[r²SCAN+rVV10 shifted to the HSE06 gap] CdCON2H4Cl2 (space group P-1): 589 nm refractive index along an indicatrix axis inclined at 34° to a = 1.67, n(589 nm, E nearly ⊥ ac) = 1.75, n at 589 nm along the indicatrix axis 39° from the crystallographic c axis = 1.78
[r²SCAN+rVV10 shifted to the HSE06 gap] In(NH3)3Cl3 (space group P-1): 589 nm refractive index along an indicatrix axis inclined at 31° to a = 1.69, RI at 589 nm (vibration direction 16° from b) = 1.70, n at 589 nm along the indicatrix axis 39° from the crystallographic c axis = 1.70
[r²SCAN shifted to the HSE06 gap] TlH2Cl3 (space group C2/c): n at 589 nm along the indicatrix axis 40° from the crystallographic c axis = 1.76, nb(589 nm) = 1.88, 589 nm refractive index along an indicatrix axis inclined at 16° to a = 1.89
[r²SCAN+rVV10 shifted to the HSE06 gap] C7H12O10PbS (space group P-1): 589 nm refractive index along an indicatrix axis inclined at 32° to a = 1.61, RI at 589 nm (vibration direction 51° from b) = 1.84, n at 589 nm along the indicatrix axis 37° from the crystallographic c axis = 1.95
[r²SCAN shifted to the HSE06 gap] Ba3ScB9O18 (space group P63/m): no(589 nm) = 1.71, RI at 589 nm (along c) = 1.63
[r²SCAN shifted to the HSE06 gap] In6Sr2RaO12 (space group P-6): no(589 nm) = 2.03, RI at 589 nm (along c) = 2.07
[r²SCAN shifted to the HSE06 gap] Ga4K2O7 (space group P-31m): no(589 nm) = 1.84, RI at 589 nm (along c) = 1.81
[r²SCAN shifted to the HSE06 gap] IrMgAgF6 (space group P-31c): no(589 nm) = 1.63, RI at 589 nm (along c) = 1.61
[r²SCAN shifted to the HSE06 gap] ULa2Sr3N6 (space group C2/m): RI (λ = 589 nm, ⊥ ab plane) = 2.76, refractive index na at 589 nm = 2.93, nb(589 nm) = 2.94
[r²SCAN shifted to the HSE06 gap] AlCuAc2O6 (space group P4/mmm): no(589 nm) = 3.71, RI at 589 nm (along c) = 2.54
[r²SCAN+rVV10 shifted to the HSE06 gap] C34H28Cl4Cu2N2O8 (space group P-1): RI at 589 nm (vibration direction 53° from b) = 1.61, n at 589 nm along the indicatrix axis 28° from the crystallographic c axis = 1.71, 589 nm refractive index along an indicatrix axis inclined at 20° to a = 1.76
[r²SCAN+rVV10 shifted to the HSE06 gap] C8H20N6S2 (space group Cc): nb(589 nm) = 1.71, 589 nm refractive index along an indicatrix axis inclined at 47° to a = 1.71, n at 589 nm along the indicatrix axis 42° from the crystallographic c axis = 1.75
[r²SCAN+rVV10 shifted to the HSE06 gap] NpCs3Br6 (space group P21/c): 589 nm refractive index along an indicatrix axis inclined at 22° to a = 1.67, n at 589 nm along the indicatrix axis 15° from the crystallographic c axis = 1.67, nb(589 nm) = 1.69
[r²SCAN+U shifted to the HSE06 gap] Fe2Ti3WP6O24 (space group P1): n at 589 nm along the indicatrix axis 35° from the crystallographic c axis = 1.75, 589 nm refractive index along an indicatrix axis inclined at 57° to a = 1.87, RI at 589 nm (vibration direction 54° from b) = 1.89
[r²SCAN+rVV10 shifted to the HSE06 gap] C7H12N4O5 (space group P21): n at 589 nm along the indicatrix axis 5° from the crystallographic c axis = 1.60, nb(589 nm) = 1.61, refractive index at 589 nm nearly normal to the bc plane = 1.83
[r²SCAN+rVV10 shifted to the HSE06 gap] NbTeBr3 (space group P2/c): nb(589 nm) = 2.71, refractive index at 589 nm nearly normal to the bc plane = 2.73, n at 589 nm along the indicatrix axis 8° from the crystallographic c axis = 3.16
[r²SCAN] Sr2InAg4Ga3 (space group P-4m2): refractive index at 589 nm = 1.308, refractive index at 193 nm = 1.007, extinction coefficient at 193 nm = 1.673
[r²SCAN+U shifted to the HSE06 gap] Mn2Na2O3 (space group P43212): no(589 nm) = 1.96, RI at 589 nm (along c) = 1.94
[r²SCAN+U+rVV10 shifted to the HSE06 gap] SnMn2Tl3Br9 (space group P-3m1): no(589 nm) = 2.24, RI at 589 nm (along c) = 2.28
[r²SCAN+rVV10 shifted to the HSE06 gap] C5HBrClN3S (space group P21/c): 589 nm refractive index along an indicatrix axis inclined at 32° to a = 1.61, n at 589 nm along the indicatrix axis 32° from the crystallographic c axis = 2.26, nb(589 nm) = 2.38
[r²SCAN+rVV10 shifted to the HSE06 gap] CaKAsI6 (space group P312): no(589 nm) = 2.45, RI at 589 nm (along c) = 2.40
[r²SCAN shifted to the HSE06 gap] Y3K9Si12O32F2 (space group P-1): RI at 589 nm (vibration direction 27° from b) = 1.56, n at 589 nm along the indicatrix axis 24° from the crystallographic c axis = 1.56, 589 nm refractive index along an indicatrix axis inclined at 23° to a = 1.57
[r²SCAN+U shifted to the HSE06 gap] Mo2ZnBa3O9 (space group C2): n at 589 nm along the indicatrix axis 22° from the crystallographic c axis = 1.54, nb(589 nm) = 2.23, 589 nm refractive index along an indicatrix axis inclined at 21° to a = 2.56
[r²SCAN shifted to the HSE06 gap] NaLi6TaO6 (space group R-3m): no(589 nm) = 1.82, RI at 589 nm (along c) = 1.78